Computed values

| crystal | space group | method | result |
|---|---|---|---|
| GaLuO₃ | R3c | PBEsol | cell volume V (hexagonal axes, Z = 6) 336.1 Å³ |
| Mg2HfO4 | C2/m | HSE06 | unit cell volume (Z = 2) 177.1 Å³ |
| Hg₂OTe | Cm | PBEsol | unit cell volume (Z = 4) 379.7 Å³; volume per atom 23.73 Å³ |
| Mg₃Hf₂O₇ | Cmc2₁ | r²SCAN | unit-cell volume 535.3 Å³; number of atoms in the cell 48 |
| CaAlSiN3 | Cc | HSE06 | volume of the unit cell 279.4 Å³; number of formula units Z 4 |
| NaCl-type LuBi | - | r²SCAN | unit-cell volume (Z = 4) 239.1 Å³ |
| Cu₂TlAlSe₄ | I4̄ | SevenNet-l3i5 (machine-learned potential) | volume of the conventional unit cell (16 atoms) 387.9 Å³ |
| BaAgGe₃ | Fmm2 | r²SCAN+SOC | unit cell volume (20 atoms) 460.5 Å³; volume per atom 23.03 Å³ |
| SrCaSn₄Se₆ | C2/m | rMS-RPBEl | unit cell volume 688.8 Å³; number of formula units Z 2 |
| TiN | - | RPBE | volume of the conventional unit cell 78.48 Å³; number of formula units Z 4 |
| RuIrCu₂Al₂ | Fmm2 | r²SCAN+SOC | unit-cell volume (24 atoms) 323.7 Å³; volume per atom 13.49 Å³ |
| K₂HfWO₆ | Fm3̄m | PET-MAD-S 1.6 (machine-learned potential) | unit-cell volume (Z = 4) 517.7 Å³; volume per atom 12.94 Å³ |
| Lu2CBr2 | R-3m | r²SCAN+D4 | unit cell volume (hexagonal axes, 15 atoms) 334.2 Å³; volume per atom 22.28 Å³ |
| theta-Al2O3 | C2/m | PET-OMat-S (machine-learned potential) | volume of the conventional unit cell (Z = 4) 193.0 Å³ |
| Nb3Bi | Pm-3n | r²SCAN | unit-cell volume 153.4 Å³; number of formula units Z 2 |
| Ag₁₂In₃Au | Fmm2 | r²SCAN | volume of the conventional unit cell 1156 Å³; number of atoms in the cell 64 |
| AgSbTe₂ | Cmmm | r²SCAN | unit cell volume (8 atoms) 224.0 Å³ |
| Zn₂SiO₄-III | Pnma | HSE06 | volume of the unit cell 352.4 Å³; number of atoms in the cell 28; volume per atom 12.59 Å³ |
| Lu₄O₄SeS | P2/c | PBE | cell volume V (20 atoms) 322.4 Å³ |
| Ti₃Au₂NiInAl₂ | Amm2 | optPBE-vdW | unit cell volume (18 atoms) 300.7 Å³ |
| TaP | I41md | SCAN | unit cell volume (Z = 4) 124.0 Å³ |
| NiIn₂ | Fm3̄m | LDA | cell volume V (12 atoms) 222.8 Å³ |
| HfZrS₄ | C2/m | r²SCAN+D3(BJ) | unit cell volume 538.5 Å³; number of formula units Z 4 |
| Zr₂Nb₃N₆ | P6₃/mcm | r²SCAN | unit cell volume 259.4 Å³; number of formula units Z 2 |